Calculated properties

r²SCAN+rVV10 predicts that non-crystalline B–C–H (55 at.% B, 28 at.% C and 17 at.% H, mass density 2.052 g cm⁻³) (remark: a learned potential made the glass) has a S_vib at T = 300 K of 0.800 k_B per atom and a phonon zero-point energy of 157 meV atom⁻¹.

r²SCAN+rVV10 predicts that non-crystalline AlSiBaOxNy (Al:Si:Ba = 58:35:7, O:N = 60:40) (remark: a learned potential made the glass) has a S_vib at T = 300 K of 1.61 k_B per atom and a phonon zero-point energy of 95.7 meV atom⁻¹.

r²SCAN+rVV10 gives amorphous Si76N24 at 2.463 g/cm³ (remark: a learned potential made the glass) a S_vib at T = 300 K of 1.96 k_B per atom and a phonon zero-point energy of 78.2 meV atom⁻¹.

r2SCAN predicts that a-B13Fe56Ga11Nb20 (remark: a learned potential made the glass) has a S_vib at T = 300 K of 3.39 k_B per atom and a phonon zero-point energy of 42.5 meV atom⁻¹.